First-principles data

- TaCu3TeSe2S (Cm, monoclinic): r2SCAN meta-GGA hull distance 0.0 meV atom⁻¹, crystal binding energy relative to isolated atoms 4.30 eV atom⁻¹, mass per unit volume 6.18 g/cc, energy of formation including the spin-orbit interaction -0.561 eV atom⁻¹
- YbLiRb2Cl6 (Fm-3m, cubic): r2SCAN+rVV10 hull distance 0.0 meV atom⁻¹, crystal binding energy relative to isolated atoms 3.71 eV atom⁻¹, mass per unit volume 3.55 g/cc, energy of formation including the spin-orbit interaction -2.386 eV atom⁻¹
- NaBiHgCl6 (P-31c): r2SCAN+rVV10 hull distance 19 meV atom⁻¹, crystal binding energy relative to isolated atoms 2.65 eV atom⁻¹, mass per unit volume 4.38 g/cc, energy of formation including the spin-orbit interaction -1.233 eV atom⁻¹
- GaNaI2 (P4/mmm, tetragonal): r2SCAN+rVV10 hull distance 73 meV atom⁻¹, crystal binding energy relative to isolated atoms 2.63 eV atom⁻¹, mass per unit volume 4.27 g/cc, energy of formation including the spin-orbit interaction -0.854 eV atom⁻¹
- elemental silicon (Si) (Imma, orthorhombic): r2SCAN meta-GGA hull distance 78 meV atom⁻¹, crystal binding energy relative to isolated atoms 4.59 eV atom⁻¹, mass per unit volume 2.25 g/cc; vs experiment: Si (Fd-3m): cohesive energy = 4.63 eV per atom (0 K); Si (phase not stated): density = 2.33 g/cm³ (77 K)
- CaLa2S4 (I-42d): r2SCAN meta-GGA hull distance 14 meV atom⁻¹, crystal binding energy relative to isolated atoms 5.60 eV atom⁻¹, mass per unit volume 4.49 g/cc; vs experiment: CaLa2S4 (Th3P4 type, I-43d): density = 4.48 g/cm³ (direct density measurement)
- ZrInMnF7 (Cmcm, orthorhombic): r2SCAN+U hull distance 12 meV atom⁻¹, mass per unit volume 4.32 g/cc
- Sc2H2Br3Cl (P3m1, trigonal): r2SCAN+rVV10 hull distance 3 meV atom⁻¹, crystal binding energy relative to isolated atoms 3.98 eV atom⁻¹, mass per unit volume 4.09 g/cc
- CrNa3Cl6 (P-31c, trigonal): r2SCAN+U hull distance 2 meV atom⁻¹, mass per unit volume 2.29 g/cc
- MnK2GeF6 (R-3, rhombohedral): r2SCAN+U hull distance 152 meV atom⁻¹, mass per unit volume 3.41 g/cc
- Sn2CsCl5 (I4/mcm, tetragonal): r2SCAN+rVV10 hull distance 0.0 meV atom⁻¹, crystal binding energy relative to isolated atoms 3.33 eV atom⁻¹, mass per unit volume 3.78 g/cc, energy of formation including the spin-orbit interaction -1.539 eV atom⁻¹
- C4H8AgNO4S2 (P21/c, monoclinic): r2SCAN+rVV10 hull distance 403 meV atom⁻¹, crystal binding energy relative to isolated atoms 4.03 eV atom⁻¹, mass per unit volume 2.53 g/cc
- C12H11N3O7 (P-1, triclinic): r2SCAN+rVV10 hull distance 479 meV atom⁻¹, crystal binding energy relative to isolated atoms 4.81 eV atom⁻¹, mass per unit volume 1.63 g/cc
- Cr2BiYO6 (R3, rhombohedral): r2SCAN+U hull distance 49 meV atom⁻¹, mass per unit volume 7.19 g/cc, energy of formation including the spin-orbit interaction -2.452 eV atom⁻¹
- C18H12ClCu2N4O2 (Ama2, orthorhombic): r2SCAN+rVV10 hull distance 223 meV atom⁻¹, crystal binding energy relative to isolated atoms 5.28 eV atom⁻¹, mass per unit volume 2.03 g/cc
- RbNa2InBr4 (P2/m): r2SCAN+rVV10 hull distance 44 meV atom⁻¹, crystal binding energy relative to isolated atoms 3.00 eV atom⁻¹, mass per unit volume 3.77 g/cc
- spinel zinc cobaltite: r2SCAN+U hull distance 0.0 meV atom⁻¹, mass per unit volume 6.25 g/cc
- CsFeMo2O8 (P-3): r2SCAN+U hull distance 0.0 meV atom⁻¹, mass per unit volume 3.83 g/cc
- SnKSb (P63mc, hexagonal): r2SCAN+rVV10 hull distance 0.0 meV atom⁻¹, crystal binding energy relative to isolated atoms 2.82 eV atom⁻¹, mass per unit volume 4.31 g/cc, energy of formation including the spin-orbit interaction -0.429 eV atom⁻¹
- RbVS2 (C2/c): r2SCAN+rVV10 hull distance 73 meV atom⁻¹, crystal binding energy relative to isolated atoms 4.29 eV atom⁻¹, mass per unit volume 3.06 g/cc
- C11H14Cl3NO3 (P21): r2SCAN+rVV10 hull distance 234 meV atom⁻¹, crystal binding energy relative to isolated atoms 4.54 eV atom⁻¹, mass per unit volume 1.49 g/cc
- WMgBaF7 (P21/c, monoclinic): r2SCAN+U hull distance 42 meV atom⁻¹, mass per unit volume 5.74 g/cc
- NpGaYO6 (P-31c, trigonal): r2SCAN meta-GGA hull distance 53 meV atom⁻¹, crystal binding energy relative to isolated atoms 6.12 eV atom⁻¹, mass per unit volume 6.93 g/cc, energy of formation including the spin-orbit interaction -3.002 eV atom⁻¹
- Ga2CoGeO6 (C2/c, monoclinic): r2SCAN+U hull distance 35 meV atom⁻¹, mass per unit volume 5.78 g/cc
- C14H14O5 (P-1): r2SCAN+rVV10 hull distance 214 meV atom⁻¹, crystal binding energy relative to isolated atoms 5.00 eV atom⁻¹, mass per unit volume 1.54 g/cc
- MgTl2O4 (Imma, orthorhombic): r2SCAN meta-GGA hull distance 33 meV atom⁻¹, crystal binding energy relative to isolated atoms 3.84 eV atom⁻¹, mass per unit volume 8.60 g/cc, energy of formation including the spin-orbit interaction -1.353 eV atom⁻¹
- HfCoLi4O6 (C2, monoclinic): r2SCAN+U hull distance 42 meV atom⁻¹, mass per unit volume 5.51 g/cc, energy of formation including the spin-orbit interaction -2.339 eV atom⁻¹
- tetragonal terbium(III) phosphate: r2SCAN meta-GGA (remark: 4f levels left out) hull distance 0.0 meV atom⁻¹, mass per unit volume 5.82 g/cc
- ThBa2S4 (Pbam, orthorhombic): r2SCAN+rVV10 hull distance 14 meV atom⁻¹, crystal binding energy relative to isolated atoms 5.72 eV atom⁻¹, mass per unit volume 4.96 g/cc, energy of formation including the spin-orbit interaction -2.420 eV atom⁻¹
- Dy(NO3)3 (P21/c): r2SCAN+rVV10 (remark: 4f levels left out) hull distance 0.0 meV atom⁻¹, mass per unit volume 3.68 g/cc
- C14H6Br4F4I2N6 (P-1): r2SCAN+rVV10 hull distance 291 meV atom⁻¹, crystal binding energy relative to isolated atoms 4.69 eV atom⁻¹, mass per unit volume 2.86 g/cc, energy of formation including the spin-orbit interaction -0.155 eV atom⁻¹
- Ca5P4 (Cmce): r2SCAN meta-GGA hull distance 0.0 meV atom⁻¹, crystal binding energy relative to isolated atoms 3.99 eV atom⁻¹, mass per unit volume 2.56 g/cc